Simulation summary

- Cu-Al compound CuAl (space group Pm-3m, cubic): r²SCAN (remark: elastically unstable) calculated density 5.82 g/cm^3 [observed: CuAl (body-centered orthorhombic): density = 5.13 g/cm³]
- Cr3BC (space group Pnma, orthorhombic), spin-unpolarized: r²SCAN calculated density 6.54 g/cm^3, cohesion energy 4.89 eV/atom, Fermi-level density of states 0.864 per eV per atom
- BaLa2MnO6 (space group Cm): r²SCAN+U calculated density 5.89 g/cm^3
- Rh-Pt-Cu-Sn compound RhPtCuSn (space group F-43m, cubic): r²SCAN (remark: elastically unstable) calculated density 13.2 g/cm^3
- amorphous Si56B30Zr9Al5 oxynitride with 16% N: r²SCAN+rVV10 (remark: a learned potential made the glass) mass density (ρ) 2.535 g/cm^3, Young modulus 70.979 GPa, avg. CN of cations 3.812, mean bond length ⟨d⟩ 1.642 Å, formation energy -2.541 eV/atom
- amorphous (HfO2)0.735(Nb2O5)0.205(SiO2)0.06: r²SCAN+rVV10 (remark: a learned potential made the glass) mass density (ρ) 7.06 g/cm^3
- ZrHf3TaCo (space group Imm2): PBEsol calculated density 12.76 g/cm^3, avg. NN distance rNN 2.840 Å, a 4.410 Å, unit-cell parameter b 4.411 Å, unit-cell parameter c 23.18 Å, mean separation ⟨d⟩ between hafnium and its 12 closest neighbors 3.012 Å
- Fe-Co-Al compound FeCo2Al8 (space group Immm, orthorhombic): r²SCAN calculated density 4.33 g/cm^3, E_compound − E_competing phases 61 meV per atom, cohesion energy 4.18 eV/atom, Fermi-level density of states 0.19 per eV per atom